DFT results

According to PBEsol+SOC, beta1-K2UF6 (remark: doubtful) has a calculated band gap of 0.00 eV.

At the r²SCAN level, MgScON in P4/mmm shows a calculated band gap of 1.27 eV.

According to HSE06, K3CmSi2O7 in P63/mmc has a calculated band gap of 4.60 eV.

At the r²SCAN level, ScPt2Cd in No. 225 shows a calculated band gap of 0.00 eV.

According to LDA, GaNBr in No. 12 has a calculated band gap of 1.92 eV.

At the HSE06 level, a (110) film of YScIrZn (approximately 10 Å thick) shows a calculated band gap of 0.00 eV.

At the HSE06 level, Ta2PdSe5 in No. 63 shows a calculated band gap of 0.07 eV.

According to HSE06, Sr2SnBiN in No. 123 has a calculated band gap of 0.00 eV.

According to HSE06, CaY2S3 in No. 71 has a calculated band gap of 0.00 eV.

According to PBEsol+DMFT, Mn2S3 in No. 167 (at a pressure of 1.5 GPa) has a calculated band gap of 0.00 eV.

According to HSE06, Ba2PH in No. 129 (with the lattice vectors of Ba2AsH) has a calculated band gap of 1.41 eV.

According to HSE06, Zr2SeS3 in C2/m has a calculated band gap of 1.34 eV.

According to r²SCAN, Hf3Zr2Ga3 in No. 193 has a calculated band gap of 0.00 eV.

According to r²SCAN, Al2NP in No. 31 (at a pressure of 12 GPa) has a calculated band gap of 0.45 eV.

According to PBEsol, CrGa in No. 141 (remark: not the ground state) has a calculated band gap of 0.00 eV.

According to PBEsol, Cs3Li3As2 in No. 166 has a calculated band gap of 1.07 eV.

At the HSE06 level, Ca4PCl5 in No. 12 shows a calculated band gap of 2.78 eV.

At the r²SCAN level, Na3GaS3 in No. 14 shows a calculated band gap of 3.50 eV.

At the r²SCAN+rVV10 level, PtHg4Cl2 in No. 139 shows a calculated band gap of 0.00 eV.

According to r²SCAN, Nb3V2B6 in No. 65 has a calculated band gap of 0.00 eV.

At the r²SCAN level, Ba2AuSi3 in No. 69 shows a calculated band gap of 0.00 eV.

At the optB88-vdW level, LaSn2BiO6 in R-3 (+0.5% uniaxial strain along [11-20]) shows a calculated band gap of 1.08 eV.

At the HSE06 level, 2H-LiNbSe2 shows a calculated band gap of 1.01 eV.

At the HSE06 level, Ba2AtBrF2 in No. 99 shows a calculated band gap of 5.05 eV.